Calculated properties

crystal & space group & case & theory & AMSET electron mobility along the second-best axis at 300 K [cm²/(V s)] & fraction of electron scattering due to polar phonons in the pure crystal at 300 K [%] & electron POP scattering rate at 300 K (undoped crystal) [per ps] & AMSET-calculated mobility at 300 K for an electron concentration of 10¹⁹ cm⁻³ [cm²/(V s)] & electrical conductivity at an electron concentration of 10¹⁹ cm⁻³ and 300 K (AMSET) [S/cm] & maximum n-type thermoelectric figure of merit at 300 K for an assumed κL \\
\hline
SnLi₂TeO₆ & R3 & temperature: 300, carriers: electrons, doping: 19 & DFT-r2SCAN & 68 & 94 & 44.3 & 70 & 113 & 0.10 \\
PbSb2O6-type CaSb2O6 & P-31m & temperature: 300, carriers: electrons, doping: 19 & DFT-r2SCAN & 76 & 96 & 57.8 & 64 & 102 & 0.09 \\